Simulation summary

With r2SCAN+rVV10, we obtain for the F-43m TiPtSn(110)/P63/mmc BN(0001) interface a work of separation of 0.37 J/m2, a shortest film–substrate distance of 3.33 Å and a potential step due to the interface dipole of 0.75 eV.
With a search for surface states (r2SCAN), we obtain for Cu2SSe3SiZn (Cm, monoclinic) a theoretical energy depth to which empty surface states extend into the bandgap of 0.00 eV, a theoretical extent of occupied surface states into the band gap of 0.00 eV and a theoretical energy range of the band gap covered by surface states of 0.00 eV.
Calculations on O5PPuRb (C2/c, monoclinic) with r2SCAN yield a saturation magnetic polarisation J_s of 0.37 T.
With HSE06, we obtain for H as an interstitial at the interface of Si on Si0.75Ge0.25(001) (1.66×10¹⁴ per cm²) (remark: the alloy is an ordered stand-in) an energy of an interstitial in bulk Si0.75Ge0.25 relative to the main interface site of 0.04 eV, an interstitial site energy at the interface, referenced to the main interface site of 0.00 eV and an energy difference, interstitial in the Si interior minus principal interface site of 0.00 eV.
Calculations on AlPSeTe3 (P1, triclinic) with PBEsol yield a bulk modulus B_0 of 21 GPa.
Calculations on NiAs-type MoN with r2SCAN yield an imaginary part of the dielectric constant due to interband transitions at 0.5 eV of 76, an imaginary part of the dielectric constant due to interband transitions at 0.75 eV of 34, an imaginary part of the dielectric constant due to interband transitions at 1 eV of 21, an imaginary part of the dielectric constant due to interband transitions at 1.25 eV of 14, an imaginary part of the dielectric constant due to interband transitions at 1.5 eV of 8.0 and an imaginary part of the dielectric constant due to interband transitions at 2 eV of 13.
With r2SCAN, we obtain for Ge2NiSr (Cmcm, orthorhombic) an unscreened plasma energy ħω_pl of 4.5 eV, an RMS Fermi speed of 0.54 ×10⁶ m/s, a total density of states at E_F (spin up + spin down) of 0.54 per eV per atom, an electron-phonon coupling strength of 0.47, a transport EPC parameter of 0.51 and a λ_tr-weighted median phonon energy of 14 meV.
With r2SCAN+U+rVV10, we obtain for MgHg2 (P-3m1) a formation energy of -0.1 eV per atom. Experimentally, MgHg2 (I4/mmm) has a formation enthalpy of -60.5 kJ/mol (298 K, Knudsen effusion mass spectrometry).
Calculations on an In atom occupying a Cu lattice site (InCu) in Cu3Au-type Cu3Pd (1-in-24 replacement) with r2SCAN (remark: doubtful) yield a substitutional energy of -0.7 eV.
With PBE0, we obtain for a vacancy of O next to a vacancy of O in HfO2 (Pca21) a complex binding energy for V_O^2+ + V_O^2+ -> (V_O–V_O)^4+ (> 0 is attractive) of -0.15 eV, a complex binding energy for V_O^+ + V_O^+ -> (V_O–V_O)^2+ (> 0 is attractive) of -0.03 eV, a complex binding energy for V_O^0 + V_O^+ -> (V_O–V_O)^+ (> 0 is attractive) of 0.12 eV, a complex binding energy for V_O^0 + V_O^0 -> (V_O–V_O)^0 (> 0 is attractive) of 0.07 eV, a complex binding energy for V_O^- + V_O^- -> (V_O–V_O)^2- (> 0 is attractive) of 0.38 eV and a complex binding energy for V_O^2- + V_O^2- -> (V_O–V_O)^4- (> 0 is attractive) of 0.60 eV.
With r2SCAN+U, we obtain for As2CaFe2O10 (C2/m, monoclinic) an electric field gradient V_zz at As of -10.2 ×10²¹ V/m², a η of the EFG at As of 0.48, an abs(C_Q) for As of 76.9 MHz and a highest-frequency As NQR line of 39.9 MHz.
With r2SCAN, we obtain for O3SrZr (R-3, rhombohedral) an E_above_hull of 69 meV atom⁻¹, a cohesive energy per atom of 6.72 eV per atom and a mass density of 5.03 g cm⁻³. In experiments on O3SrZr (Pnma), the density is 5.45 g/cm³.
With r2SCAN+rVV10, we obtain for Y2Te2Se (Ibam) (remark: has imaginary modes) a most imaginary phonon frequency of -26 cm^-1.
With r2SCAN+rVV10, we obtain for Br8Hg2Rb2Sn (C2/m, monoclinic) an electric field gradient V_zz at Rb of 1.44 ×10²¹ V/m², a η of the EFG at Rb of 0.99, an abs(C_Q) for Rb of 4.66 MHz, a highest-frequency Rb NQR line of 2.68 MHz, an electric field gradient V_zz at Sn of 16.5 ×10²¹ V/m² and a η of the EFG at Sn of 0.05.
Calculations on BaAu2BiAs (P21/m) with r2SCAN+rVV10 yield an abs(C_Q) for Bi of 504 MHz, a highest-frequency Bi NQR line of 83.5 MHz, an electric field gradient V_zz at As of -5.29 ×10²¹ V/m², a η of the EFG at As of 0.53, an abs(C_Q) for As of 39.7 MHz and a highest-frequency As NQR line of 20.8 MHz.
Calculations on conduction-band electrons in HgC4N2H4Cl2 (C2/m, monoclinic) with r2SCAN with spin–orbit coupling yield a S (900 K, doping 1e+18 cm⁻³) of -710 μV/K, a S (900 K, doping 1e+19 cm⁻³) of -512 μV/K, a S (900 K, doping 1e+20 cm⁻³) of -315 μV/K and a S (900 K, doping 1e+21 cm⁻³) of -129 μV/K.